Formula	Space group	System	Theory	Theoretical VBM–CBM gap [eV]
HfSe5	#63	-	hybrid DFT (HSE06)	0.00
ordered CdSn0.5Ge0.5PAs	#5	-	DFT (r2SCAN)	0.52
ordered Ba0.5Sr0.5AuSb	#164	-	hybrid DFT (HSE06)	0.00
Li2AgHgF6	#1	-	hybrid DFT (HSE06)	2.84
LaZn2GaAl	#44	-	HSE12+SOC	0.00
Sr2Li2CoO2S2	I4/mmm	+0.75% uniaxial strain along [001]	DFT (PBEsol)	0.00
MgZnSi2P4	P2221	start: r²SCAN	GW (G0W0 from r2SCAN)	2.20
AgV2S4	#156	-	hybrid DFT (HSE06)	0.00
Th2NiB10	#55	-	DFT (r2SCAN)	0.00
Cs4LaU3Se8	#166	-	r2SCAN+rVV10	0.00
Co5Al4Si	#123	-	DFT (r2SCAN)	0.00
BaCaMgH6	#146	-	DD-RSH-CAM with spin-orbit coupling	5.67